DFT results

La11V12O36 (P1)
functional: r2SCAN+U
stiffness matrix element C11: 298 GPa
stiffness matrix element C12: 116 GPa
stiffness matrix element C13: 114 GPa
stiffness matrix element C22: 297 GPa
stiffness matrix element C23: 125 GPa
stiffness matrix element C33: 286 GPa

Y3AlN (Cmcm)
functional: r2SCAN
stiffness matrix element C11: 159 GPa
stiffness matrix element C12: 49.3 GPa
stiffness matrix element C13: 44.1 GPa
stiffness matrix element C22: 133 GPa
stiffness matrix element C23: 52.2 GPa
stiffness matrix element C33: 160 GPa

Sr3TeO6 (R-3)
functional: r2SCAN
stiffness matrix element C15: 6.0 GPa

Li(H2SeO3)(HSeO3) (Pc)
functional: r2SCAN
stiffness matrix element C44: 31.1 GPa
stiffness matrix element C55: 18.3 GPa
stiffness matrix element C66: 18.5 GPa
stiffness matrix element C15: 2.5 GPa
stiffness matrix element C25: 3.7 GPa
stiffness matrix element C35: -0.1 GPa

La2Ni3InSi4 (P-4m2)
functional: r2SCAN
stiffness matrix element C11: 200 GPa
stiffness matrix element C12: 66.0 GPa
stiffness matrix element C13: 85.9 GPa
stiffness matrix element C33: 187 GPa
stiffness matrix element C44: 74.2 GPa
stiffness matrix element C66: 57.0 GPa

La2Ni3RuSn4 (P-4m2)
functional: r2SCAN
stiffness matrix element C11: 167 GPa
stiffness matrix element C12: 60.5 GPa
stiffness matrix element C13: 91.1 GPa
stiffness matrix element C33: 144 GPa
stiffness matrix element C44: 47.0 GPa
stiffness matrix element C66: 48.3 GPa

Ge2SiSe6 (C2/c)
functional: r2SCAN+rVV10
stiffness matrix element C44: 14.9 GPa
stiffness matrix element C55: 21.1 GPa
stiffness matrix element C66: 31.5 GPa
stiffness matrix element C15: 9.9 GPa
stiffness matrix element C25: 5.7 GPa
stiffness matrix element C35: -3.4 GPa

Ti2CoPt (P4/mmm)
functional: r2SCAN
stiffness matrix element C11: 258 GPa
stiffness matrix element C12: 86.4 GPa
stiffness matrix element C13: 151 GPa
stiffness matrix element C33: 288 GPa
stiffness matrix element C44: 76.6 GPa
stiffness matrix element C66: 61.7 GPa

Mg2In2Bi3 (P-1)
functional: r2SCAN+rVV10
stiffness matrix element C11: 59.3 GPa
stiffness matrix element C12: 29.4 GPa
stiffness matrix element C13: 32.8 GPa
stiffness matrix element C22: 60.1 GPa
stiffness matrix element C23: 36.2 GPa
stiffness matrix element C33: 51.0 GPa

ZrV4Mo5 (P4/mmm)
functional: r2SCAN
stiffness matrix element C11: 335 GPa
stiffness matrix element C12: 158 GPa
stiffness matrix element C13: 147 GPa
stiffness matrix element C33: 317 GPa
stiffness matrix element C44: 26.1 GPa
stiffness matrix element C66: 20.3 GPa

Zn(NO3)2 (R-3)
functional: r2SCAN
stiffness matrix element C15: 0.2 GPa

PdPtZn (Pm)
functional: r2SCAN
stiffness matrix element C46: 15.7 GPa

AgCuPO4 (P21/c)
functional: r2SCAN
stiffness matrix element C44: 43.9 GPa
stiffness matrix element C55: 32.7 GPa
stiffness matrix element C66: 26.8 GPa
stiffness matrix element C15: -32.1 GPa
stiffness matrix element C25: -13.6 GPa
stiffness matrix element C35: -33.1 GPa

RbVO3 (Pbcm)
functional: r2SCAN
stiffness matrix element C11: 36.1 GPa
stiffness matrix element C12: 21.1 GPa
stiffness matrix element C13: 21.8 GPa
stiffness matrix element C22: 41.4 GPa
stiffness matrix element C23: 16.5 GPa
stiffness matrix element C33: 78.2 GPa

LaFeSi2 (Cmcm)
functional: r2SCAN
stiffness matrix element C44: 77.3 GPa
stiffness matrix element C55: 80.9 GPa
stiffness matrix element C66: 81.4 GPa

monazite-type BiPO4 (P21/c)
functional: r2SCAN
stiffness matrix element C44: 54.5 GPa
stiffness matrix element C55: 43.1 GPa
stiffness matrix element C66: 42.4 GPa
stiffness matrix element C15: -1.5 GPa
stiffness matrix element C25: -20.3 GPa
stiffness matrix element C35: -15.7 GPa

HfAuSi (C2/m)
functional: r2SCAN
stiffness matrix element C11: 257 GPa
stiffness matrix element C12: 120 GPa
stiffness matrix element C13: 111 GPa
stiffness matrix element C22: 243 GPa
stiffness matrix element C23: 146 GPa
stiffness matrix element C33: 229 GPa

LaY2ZrN4 (P2/m)
functional: r2SCAN
stiffness matrix element C44: 124 GPa
stiffness matrix element C55: 116 GPa
stiffness matrix element C66: 116 GPa
stiffness matrix element C15: -7.6 GPa
stiffness matrix element C25: 5.9 GPa
stiffness matrix element C35: -1.7 GPa

La11Y5O24 (C2)
functional: r2SCAN
stiffness matrix element C46: -0.4 GPa

Th2Al7 (Pbam)
functional: r2SCAN
stiffness matrix element C11: 181 GPa
stiffness matrix element C12: 34.0 GPa
stiffness matrix element C13: 51.2 GPa
stiffness matrix element C22: 169 GPa
stiffness matrix element C23: 53.2 GPa
stiffness matrix element C33: 180 GPa

GeV3O9 (Cc)
functional: r2SCAN+U
stiffness matrix element C46: 1.4 GPa

CaC8O4F4·4H2O (P21/m)
functional: r2SCAN+rVV10
stiffness matrix element C46: 0.3 GPa

Ba6Pt2AuN (R3)
functional: r2SCAN
stiffness matrix element C15: -3.7 GPa

La2Zr2O7 (C2/m)
functional: r2SCAN
stiffness matrix element C44: 24.8 GPa
stiffness matrix element C55: 37.7 GPa
stiffness matrix element C66: 25.1 GPa
stiffness matrix element C15: -15.1 GPa
stiffness matrix element C25: 27.3 GPa
stiffness matrix element C35: 3.2 GPa